{"formula": "Li2TaNbO6", "sg": "R3", "case": "Ti on Ta's site", "xc": "r2SCAN with HSE06 band edges", "ZPL (e⁻ capture at q = 0) [eV]": 4.07, "reorganization energy for electron capture by the q = 0 defect [eV]": 1.24, "mean phonon energy ħω for electron capture at q = 0 [meV]": 59, "HR factor S, lower limit (e⁻ capture, charge state 0)": 21.0, "classical barrier for nonradiative electron capture in the 0 charge state [eV]": 1.62, "PL peak position for radiative electron capture by the 0 charge state [eV]": 2.83}
{"formula": "rock salt MgS", "sg": "Fm3̄m", "case": "S-site N (N_S)", "xc": "r2SCAN with HSE06 band edges", "ZPL (e⁻ capture at q = 0) [eV]": 2.95, "reorganization energy for electron capture by the q = 0 defect [eV]": 1.12, "mean phonon energy ħω for electron capture at q = 0 [meV]": 34, "HR factor S, lower limit (e⁻ capture, charge state 0)": 32.5, "classical barrier for nonradiative electron capture in the 0 charge state [eV]": 0.75, "PL peak position for radiative electron capture by the 0 charge state [eV]": 1.84}
{"formula": "orthorhombic BaF₂", "case": "F interstitial (Fᵢ)", "xc": "r2SCAN with HSE06 band edges", "ZPL (e⁻ capture at q = 0) [eV]": 6.87, "reorganization energy for electron capture by the q = 0 defect [eV]": 2.71, "mean phonon energy ħω for electron capture at q = 0 [meV]": 45, "classical barrier for nonradiative electron capture in the 0 charge state [eV]": 1.60, "PL peak position for radiative electron capture by the 0 charge state [eV]": 4.16, "emission FWHM at room temperature for electron capture in charge state 0 [eV]": 0.98}
{"formula": "AlSnSbO6", "sg": "P-31c, no. 163", "case": "Dy replacing Sn", "xc": "r2SCAN with HSE06 band edges", "remark": "further charges may be stable", "ZPL (e⁻ capture at q = 0) [eV]": 2.39, "reorganization energy for electron capture by the q = 0 defect [eV]": 1.05, "mean phonon energy ħω for electron capture at q = 0 [meV]": 62, "HR factor S, lower limit (e⁻ capture, charge state 0)": 17.1, "classical barrier for nonradiative electron capture in the 0 charge state [eV]": 0.42, "PL peak position for radiative electron capture by the 0 charge state [eV]": 1.33}
{"formula": "tetragonal CuMg₂GaS₄", "sg": "I4̄2m", "case": "Ga-site Zn (Zn_Ga)", "xc": "r2SCAN with HSE06 band edges", "remark": "further charges may be stable", "ZPL (e⁻ capture at q = 0) [eV]": 2.25, "reorganization energy for electron capture by the q = 0 defect [eV]": 0.15, "PL peak position for radiative electron capture by the 0 charge state [eV]": 2.10, "emission FWHM at room temperature for electron capture in charge state 0 [eV]": 0.21}
{"formula": "tetragonal Ba₃ZnON₂", "sg": "P4/mmm", "case": "Ba-on-Zn antisite defect (Ba_Zn)", "xc": "r2SCAN with HSE06 band edges", "ZPL (e⁻ capture at q = +1) [eV]": 0.70, "reorganization energy for electron capture by the q = +1 defect [eV]": 0.38, "mean phonon energy ħω for electron capture at q = +1 [meV]": 49, "classical barrier for nonradiative electron capture in the +1 charge state [eV]": 0.07}
{"formula": "chalcopyrite CdSiP₂", "case": "P-on-Cd antisite defect (P_Cd)", "xc": "HSE06", "E_ZPL (hole capture, initial charge 0) [eV]": 1.08, "reorganization energy for hole capture by the q = 0 defect [eV]": 0.49, "mean phonon energy ħω for hole capture at q = 0 [meV]": 25, "Huang–Rhys factor (lower bound) for hole capture in the 0 charge state": 19.4, "crossing-point barrier for nonradiative multiphonon hole capture by the center in charge state 0 [eV]": 0.18, "emission peak energy for radiative hole capture in charge state 0 [eV]": 0.59}
{"formula": "tetragonal LiAlTe₂", "sg": "I4̄2d", "case": "Li-site Ni (Ni_Li)", "xc": "r2SCAN+rVV10 with HSE06 band edges", "remark": "further charges may be stable", "ZPL (e⁻ capture at q = +1) [eV]": 2.17, "reorganization energy for electron capture by the q = +1 defect [eV]": 0.22, "mean phonon energy ħω for electron capture at q = +1 [meV]": 30, "HR factor S, lower limit (e⁻ capture, charge state +1)": 7.3, "classical barrier for nonradiative electron capture in the +1 charge state [eV]": 4.37, "PL peak position for radiative electron capture by the +1 charge state [eV]": 1.95}
{"formula": "cubic ordered Cd₀.₂₅Zn₀.₇₅Se", "sg": "P4̄3m", "case": "Zn-site Cr (Cr_Zn)", "xc": "r2SCAN with HSE06 band edges", "ZPL (e⁻ capture at q = +1) [eV]": 1.37, "reorganization energy for electron capture by the q = +1 defect [eV]": 0.33, "mean phonon energy ħω for electron capture at q = +1 [meV]": 22, "HR factor S, lower limit (e⁻ capture, charge state +1)": 14.6, "classical barrier for nonradiative electron capture in the +1 charge state [eV]": 0.84, "PL peak position for radiative electron capture by the +1 charge state [eV]": 1.05}
{"formula": "defect chalcopyrite ZnGa₂Se₄", "case": "Se-on-Zn antisite defect (Se_Zn)", "xc": "r2SCAN with HSE06 band edges", "E_ZPL (hole capture, initial charge -1) [eV]": 1.80, "reorganization energy for hole capture by the q = -1 defect [eV]": 0.79, "mean phonon energy ħω for hole capture at q = -1 [meV]": 15, "Huang–Rhys factor (lower bound) for hole capture in the -1 charge state": 52.7, "crossing-point barrier for nonradiative multiphonon hole capture by the center in charge state -1 [eV]": 0.32, "emission peak energy for radiative hole capture in charge state -1 [eV]": 1.01}
{"formula": "monoclinic ordered Sc₀.₁₂₅Al₀.₈₇₅N", "sg": "Cm", "case": "Sc-site Cr (Cr_Sc)", "xc": "r2SCAN with HSE06 band edges", "E_ZPL (hole capture, initial charge 0) [eV]": 3.19, "reorganization energy for hole capture by the q = 0 defect [eV]": 0.72, "mean phonon energy ħω for hole capture at q = 0 [meV]": 85, "Huang–Rhys factor (lower bound) for hole capture in the 0 charge state": 8.5, "crossing-point barrier for nonradiative multiphonon hole capture by the center in charge state 0 [eV]": 2.13, "emission peak energy for radiative hole capture in charge state 0 [eV]": 2.47}
{"formula": "orthorhombic Mg₂GaSbN₄", "sg": "Pmn2₁", "case": "vacancy on the Sb sublattice (V_Sb)", "xc": "r2SCAN with HSE06 band edges", "ZPL (e⁻ capture at q = +3) [eV]": 1.41, "reorganization energy for electron capture by the q = +3 defect [eV]": 0.72, "mean phonon energy ħω for electron capture at q = +3 [meV]": 25, "HR factor S, lower limit (e⁻ capture, charge state +3)": 28.4, "classical barrier for nonradiative electron capture in the +3 charge state [eV]": 0.17, "PL peak position for radiative electron capture by the +3 charge state [eV]": 0.69}
{"formula": "orthorhombic K₃NbSe₄", "sg": "Pnma", "case": "Se-site Br (Br_Se), Wyckoff 8d, x = 0.17, y = 0.57, z = 0.95", "xc": "r2SCAN+rVV10 with HSE06 band edges", "remark": "further charges may be stable", "E_ZPL (hole capture, initial charge 0) [eV]": 1.75, "reorganization energy for hole capture by the q = 0 defect [eV]": 0.43, "mean phonon energy ħω for hole capture at q = 0 [meV]": 24, "Huang–Rhys factor (lower bound) for hole capture in the 0 charge state": 17.7, "crossing-point barrier for nonradiative multiphonon hole capture by the center in charge state 0 [eV]": 1.03, "emission peak energy for radiative hole capture in charge state 0 [eV]": 1.33}
{"formula": "YAG (Y₃Al₅O₁₂)", "sg": "Ia3̄d", "case": "Y-site Mo (Mo_Y)", "xc": "r2SCAN with HSE06 band edges", "ZPL (e⁻ capture at q = +2) [eV]": 4.05, "reorganization energy for electron capture by the q = +2 defect [eV]": 1.14, "mean phonon energy ħω for electron capture at q = +2 [meV]": 69, "HR factor S, lower limit (e⁻ capture, charge state +2)": 16.5, "classical barrier for nonradiative electron capture in the +2 charge state [eV]": 1.85, "PL peak position for radiative electron capture by the +2 charge state [eV]": 2.91}
{"formula": "Al4GeO8", "sg": "C2/m", "case": "Mg on Al's site, site 4i at 0.24 0 0.64", "xc": "r2SCAN with HSE06 band edges", "remark": "further charges may be stable", "ZPL (e⁻ capture at q = 0) [eV]": 4.25, "reorganization energy for electron capture by the q = 0 defect [eV]": 1.34, "mean phonon energy ħω for electron capture at q = 0 [meV]": 73, "HR factor S, lower limit (e⁻ capture, charge state 0)": 18.4, "classical barrier for nonradiative electron capture in the 0 charge state [eV]": 1.57, "PL peak position for radiative electron capture by the 0 charge state [eV]": 2.91}
{"formula": "tetragonal AgGaS₂", "case": "S-site N (N_S)", "xc": "r2SCAN with HSE06 band edges", "ZPL (e⁻ capture at q = 0) [eV]": 1.54, "reorganization energy for electron capture by the q = 0 defect [eV]": 0.17, "mean phonon energy ħω for electron capture at q = 0 [meV]": 42, "HR factor S, lower limit (e⁻ capture, charge state 0)": 4.2, "classical barrier for nonradiative electron capture in the 0 charge state [eV]": 2.67, "PL peak position for radiative electron capture by the 0 charge state [eV]": 1.37}
{"formula": "tetragonal Ag₂HgGeS₄", "sg": "I4̄2m", "case": "vacancy on the Ge sublattice (V_Ge)", "xc": "r2SCAN with HSE06 band edges", "remark": "further charges may be stable", "E_ZPL (hole capture, initial charge -1) [eV]": 1.07, "reorganization energy for hole capture by the q = -1 defect [eV]": 0.37, "emission peak energy for radiative hole capture in charge state -1 [eV]": 0.70, "full width at half maximum of the emission band at room temperature for hole capture at charge -1 [eV]": 0.33}
{"formula": "monoclinic Al₂Se₃", "sg": "Cc", "case": "Al-site Ti (Ti_Al), 4a (0.03, 0.25, 0.5)", "xc": "r2SCAN+rVV10 with HSE06 band edges", "ZPL (e⁻ capture at q = +1) [eV]": 1.89, "reorganization energy for electron capture by the q = +1 defect [eV]": 0.31, "mean phonon energy ħω for electron capture at q = +1 [meV]": 33, "HR factor S, lower limit (e⁻ capture, charge state +1)": 9.4, "classical barrier for nonradiative electron capture in the +1 charge state [eV]": 1.98, "PL peak position for radiative electron capture by the +1 charge state [eV]": 1.57}
{"formula": "orthorhombic MgNb₂O₆", "sg": "Pbcn", "case": "O-site F (F_O), Wyckoff 8d, x = 0.08, y = 0.12, z = 0.59", "xc": "r2SCAN with HSE06 band edges", "E_ZPL (hole capture, initial charge 0) [eV]": 3.96, "reorganization energy for hole capture by the q = 0 defect [eV]": 0.94, "mean phonon energy ħω for hole capture at q = 0 [meV]": 75, "Huang–Rhys factor (lower bound) for hole capture in the 0 charge state": 12.5, "emission peak energy for radiative hole capture in charge state 0 [eV]": 3.02}
{"formula": "monoclinic CuAsO₄", "sg": "C2/m", "case": "vacancy on the As sublattice (V_As)", "xc": "r2SCAN+rVV10 with HSE06 band edges", "remark": "further charges may be stable", "ZPL (e⁻ capture at q = +1) [eV]": 1.25, "reorganization energy for electron capture by the q = +1 defect [eV]": 0.44, "PL peak position for radiative electron capture by the +1 charge state [eV]": 0.81, "emission FWHM at room temperature for electron capture in charge state +1 [eV]": 0.37}
{"formula": "monoclinic LaInGeS₄", "sg": "P2₁", "case": "H at an interstitial site (Hᵢ)", "xc": "r2SCAN+rVV10 with HSE06 band edges", "ZPL (e⁻ capture at q = 0) [eV]": 1.25, "reorganization energy for electron capture by the q = 0 defect [eV]": 0.94, "mean phonon energy ħω for electron capture at q = 0 [meV]": 14, "HR factor S, lower limit (e⁻ capture, charge state 0)": 66.1, "classical barrier for nonradiative electron capture in the 0 charge state [eV]": 0.03}
{"formula": "triclinic SrSbS₂F", "sg": "P1̄", "case": "S-on-F antisite defect (S_F), 2i position, fractional coordinates 0.0, 0.25, 1.0", "xc": "r2SCAN+rVV10 with HSE06 band edges", "remark": "further charges may be stable", "E_ZPL (hole capture, initial charge -1) [eV]": 1.38, "reorganization energy for hole capture by the q = -1 defect [eV]": 0.43, "mean phonon energy ħω for hole capture at q = -1 [meV]": 26, "Huang–Rhys factor (lower bound) for hole capture in the -1 charge state": 16.9, "crossing-point barrier for nonradiative multiphonon hole capture by the center in charge state -1 [eV]": 0.52, "emission peak energy for radiative hole capture in charge state -1 [eV]": 0.95}
{"formula": "CsPrS2", "sg": "R-3m", "case": "Zr on Pr's site", "xc": "r2SCAN+rVV10 with HSE06 band edges", "remark": "further charges may be stable", "E_ZPL (hole capture, initial charge 0) [eV]": 2.67, "reorganization energy for hole capture by the q = 0 defect [eV]": 0.33, "mean phonon energy ħω for hole capture at q = 0 [meV]": 31, "Huang–Rhys factor (lower bound) for hole capture in the 0 charge state": 10.4, "crossing-point barrier for nonradiative multiphonon hole capture by the center in charge state 0 [eV]": 4.21, "emission peak energy for radiative hole capture in charge state 0 [eV]": 2.34}
{"formula": "triclinic Al₁₁O₁₅N", "sg": "P1", "case": "O-site C (C_O), 1a (0.78, 0.74, 0.99)", "xc": "r2SCAN with HSE06 band edges", "ZPL (e⁻ capture at q = 0) [eV]": 3.40, "classical barrier for nonradiative electron capture in the 0 charge state [eV]": 0.01}